Simulation summary

We ran PBEsol on Y<sub>2</sub>B<sub>2</sub>O<sub>4</sub>SeS (Cm) and found that its cell volume V (20 atoms) is 372.3 Å³. We ran r2SCAN on InCuSb (indium copper antimonide) (F-43m) and found that its cell volume V (12 atoms) is 265.8 Å³. When Nb<sub>3</sub>VP<sub>4</sub> (niobium vanadium phosphide) (P3m1) is calculated with HSE06, the cell volume V (Z = 1) is 121.8 Å³ and the volume per atom is 15.22 Å³. When Al<sub>3</sub>C<sub>2</sub>F (P-4m2) is calculated with PET-OMat-S (machine-learned potential), the cell volume V (Z = 1) is 65.69 Å³.